Computed values

With r2SCAN with independent particles and HSE06's gap, we obtain for Tl4CdNb2O8 (P-4) a Abbe number of 13.6 and a limiting solar efficiency of a film 500 nm thick of 4.6 %.